Computed values

[r²SCAN] Hg7 In4 (P4/mmm): theoretical density = 10.57 g/cm^3, E_coh per atom = 1.14 eV per atom, DOS(EF) = 0.404 per eV per atom
[r²SCAN] Ba1 Cu3 O4 (Cmmm): theoretical density = 5.45 g/cm^3, decomposition energy ΔEd (compound minus competing phases) = -5 meV/atom, E_coh per atom = 4.44 eV per atom
[r²SCAN] B2 Gd1 Pt6 Rb1 (P6/mmm): theoretical density = 11.26 g/cm^3, E_coh per atom = 5.66 eV per atom, DOS(EF) = 0.28 per eV per atom
[r²SCAN] SrPd3Sb (P4mm): theoretical density = 8.01 g/cm^3, DOS(EF) = 0.42 per eV per atom